Calculated properties

When tin(IV) iodate (P$\bar{1}$, no. 2) is calculated with r²SCAN+rVV10 shifted to the HSE06 gap, the real part of the refractive index at 589 nm with the electric field 36° off the a axis is 2.01, the 589 nm refractive index for polarization 45° off the c-axis is 2.12 and the refractive index at 589 nm in a direction 24° from the b axis is 2.18.
We ran r²SCAN+rVV10 shifted to the HSE06 gap on CsYZnBr$_{6}$ (P312, no. 149) and found that its n(E ⊥ c) at 589 nm is 1.81 and its n (E ∥ c, λ = 589 nm) is 1.79.
When ordered TlI$_{0.6}$Br$_{0.4}$ (C2/m, no. 12) is calculated with r²SCAN shifted to the HSE06 gap + spin-orbit coupling, the 589 nm refractive index for polarization 14° off the c-axis is 2.66, the refractive index along the b axis at 589 nm is 2.69 and the real part of the refractive index at 589 nm with the electric field 15° off the a axis is 2.69.
We ran r²SCAN+rVV10 shifted to the HSE06 gap on Na$_{3}$Pm$_{2}$HoSe$_{6}$ (C2/m, no. 12) and found that its index of refraction at 589 nm for light polarized perpendicular to the ab-plane is 2.43, its refractive index along the b axis at 589 nm is 2.61 and its refractive index n along [100] at λ = 589 nm is 2.61.
We ran r²SCAN shifted to the HSE06 gap on CsAu(SO$_{4}$)$_{2}$ (P2$_{1}$/c, no. 14) and found that its refractive index along the b axis at 589 nm is 1.73, its real part of the refractive index at 589 nm with the electric field 20° off the a axis is 1.85 and its 589 nm refractive index for polarization 41° off the c-axis is 1.95.
When plutonium trichloride (P6$_{3}$/m, no. 176) is calculated with r²SCAN shifted to the HSE06 gap, the n(E ⊥ c) at 589 nm is 1.90 and the n (E ∥ c, λ = 589 nm) is 1.97.
We ran r²SCAN+U shifted to the HSE06 gap on MgMnF$_{4}$ (Cmmm, no. 65) and found that its refractive index n along [100] at λ = 589 nm is 1.44, its refractive index along the b axis at 589 nm is 1.43 and its n (E ∥ c, λ = 589 nm) is 1.45. As measured, MgMnF4 (phase not stated) has a refractive index of 1.452 (at 589 nm, greatest principal value) and a refractive index of 1.42 (at 589 nm, middle principal value).
We ran r²SCAN shifted to the HSE06 gap on K2PtO3 (P63/mcm) and found that its n(E ⊥ c) at 589 nm is 1.99 and its n (E ∥ c, λ = 589 nm) is 2.34.
When Sr$_{3}$Al$_{2}$(SeO$_{3}$)$_{6}$ (R$\bar{3}$c, no. 167) is calculated with r²SCAN shifted to the HSE06 gap, the n(E ⊥ c) at 589 nm is 1.87 and the n (E ∥ c, λ = 589 nm) is 1.73.
When Li$_{2}$TiN$_{2}$ (P$\bar{3}$m1, no. 164) is calculated with r²SCAN shifted to the HSE06 gap, the n(E ⊥ c) at 589 nm is 3.37 and the n (E ∥ c, λ = 589 nm) is 2.72.
When CaHf15O31 (P1) is calculated with r²SCAN shifted to the HSE06 gap, the refractive index at 589 nm in a direction 29° from the b axis is 2.09, the real part of the refractive index at 589 nm with the electric field 29° off the a axis is 2.10 and the 589 nm refractive index for polarization 9° off the c-axis is 2.14.
When Cs$_{2}$H$_{2}$Po (C2/c, no. 15) is calculated with r²SCAN shifted to the HSE06 gap + spin-orbit coupling, the 589 nm refractive index for polarization 25° off the c-axis is 2.18, the refractive index along the b axis at 589 nm is 2.23 and the real part of the refractive index at 589 nm with the electric field 46° off the a axis is 2.23.
When Am2(CO3)2(C2O4)·2H2O (Amm2) is calculated with r²SCAN shifted to the HSE06 gap, the refractive index n along [100] at λ = 589 nm is 1.60, the refractive index along the b axis at 589 nm is 1.57 and the n (E ∥ c, λ = 589 nm) is 1.57.
We ran r²SCAN+U shifted to the HSE06 gap on SrLa$_{3}$Ti$_{4}$O$_{12}$ (P1, no. 1) and found that its 589 nm refractive index for polarization 5° off the c-axis is 1.54, its real part of the refractive index at 589 nm with the electric field 41° off the a axis is 2.03 and its refractive index at 589 nm in a direction 41° from the b axis is 2.56.
We ran r²SCAN+rVV10 shifted to the HSE06 gap on NaSb$_{2}$ (C2/m, no. 12) and found that its 589 nm refractive index for polarization 7° off the c-axis is 3.79, its principal refractive index at 589 nm (axis close to the bc-plane normal) is 4.63 and its refractive index along the b axis at 589 nm is 5.15.
When KBiMgS$_{3}$ (P2$_{1}$/m, no. 11) is calculated with r²SCAN shifted to the HSE06 gap + spin-orbit coupling, the 589 nm refractive index for polarization 15° off the c-axis is 2.40, the real part of the refractive index at 589 nm with the electric field 27° off the a axis is 2.85 and the refractive index along the b axis at 589 nm is 3.03.
When CsRbCl6 (P2/m) is calculated with r²SCAN+rVV10 shifted to the HSE06 gap, the 589 nm refractive index for polarization 35° off the c-axis is 1.61, the refractive index at 589 nm in a direction 21° from the b axis is 1.62 and the real part of the refractive index at 589 nm with the electric field 43° off the a axis is 2.71.
We ran r²SCAN+U shifted to the HSE06 gap on FePaSi$_{2}$O$_{8}$ (I$\bar{4}$m2, no. 119) and found that its n(E ⊥ c) at 589 nm is 2.07 and its n (E ∥ c, λ = 589 nm) is 2.12.
We ran r²SCAN+rVV10 shifted to the HSE06 gap on PaOSBr (R3m, no. 160) and found that its n(E ⊥ c) at 589 nm is 2.94 and its n (E ∥ c, λ = 589 nm) is 2.62.
We ran r²SCAN+rVV10 shifted to the HSE06 gap on GeAsSe (Pnna) and found that its refractive index n along [100] at λ = 589 nm is 3.43, its refractive index along the b axis at 589 nm is 3.43 and its n (E ∥ c, λ = 589 nm) is 3.32.
We ran r²SCAN shifted to the HSE06 gap + spin-orbit coupling on NaAgPb$_{2}$Cl$_{6}$ (R3, no. 146) and found that its n(E ⊥ c) at 589 nm is 2.04 and its n (E ∥ c, λ = 589 nm) is 1.99.
We ran r²SCAN+U shifted to the HSE06 gap on NaTl₂CeI₆ (R3) and found that its n(E ⊥ c) at 589 nm is 1.96 and its n (E ∥ c, λ = 589 nm) is 1.94.
We ran r²SCAN shifted to the HSE06 gap on Ba$_{3}$Gd(BO$_{3}$)$_{3}$ (R$\bar{3}$, no. 148) and found that its n(E ⊥ c) at 589 nm is 1.75 and its n (E ∥ c, λ = 589 nm) is 1.76.
We ran r²SCAN+rVV10 shifted to the HSE06 gap on Li3SbSe4 (I-42m) and found that its n(E ⊥ c) at 589 nm is 2.52 and its n (E ∥ c, λ = 589 nm) is 2.61.